Task: estimate the r2SCAN result for LaNiBi$_2$ (P4/nmm, tetragonal).
Answer: total magnetic moment per formula unit 0.00 μB

Task: estimate the r2SCAN result for TiMnP (Pnma, orthorhombic).
Answer: net magnetic moment 2.02 μB per formula unit

Task: estimate the r2SCAN result for KAgMnCl$_6$ (P312, trigonal) (remark: another spin order may be lower).
Answer: magnetic moment per formula unit 3.00 μB

Q: What does r2SCAN give for HfTi3O8 (P-1)?
A: The magnetic moment is 0.00 μB per formula unit.

Task: estimate the r2SCAN result for KRh8Sb5 (P4/mmm).
Answer: net magnetic moment 0.00 μB/formula unit

Task: estimate the r2SCAN+rVV10 result for Ca2NF (R-3m).
Answer: magnetic moment per formula unit 0.00 μB

Task: estimate the r2SCAN result for ThN (P4/nmm, tetragonal) (remark: the magnetic order is undecided).
Answer: magnetic moment per formula unit 0.6 μB

Task: estimate the r2SCAN result for RaAc$_2$O$_4$ (I-42d, tetragonal).
Answer: net magnetic moment 0.00 μB/formula unit

Task: estimate the HSEsol result for La$_4$Fe$_4$AlGa (C2, monoclinic) (remark: another spin order may be lower).
Answer: magnetic moment 9.68 μB/formula unit

Q: What does LDA give for SeO$_4$ (C2/c, monoclinic) (remark: not the ground state; doubtful: it relaxed to a cell whose proportions differ from the given one's by over 8%)?
A: The net moment is 2.0 μB/formula unit.

Q: What does r2SCAN+rVV10 give for CuBr$_2$ (C2/m, monoclinic)?
A: The net moment is 0.00 μB/formula unit.

Q: What does PBEsol give for Th2SnO2 (I4/mmm)?
A: The magnetic moment is 0.00 μB/formula unit.

Q: What does B1WC give for Rb$_3$CrH$_6$ (Fm-3m, cubic) (remark: other calculations of this phase find no net moment)?
A: The net magnetic moment is 3.0 μB per formula unit.

Task: estimate the r2SCAN result for CaLaCrTiO$_6$ (Pc, monoclinic).
Answer: total magnetic moment 0.00 μB per formula unit

Q: What does r2SCAN+rVV10 give for Ra$_4$UN$_4$ (C2/m, monoclinic)?
A: The magnetic moment per formula unit is 0.35 μB.

Q: What does HSE06+D3 give for NaSbTeSe (Pm, monoclinic)?
A: The net moment per formula unit is 0.00 μB.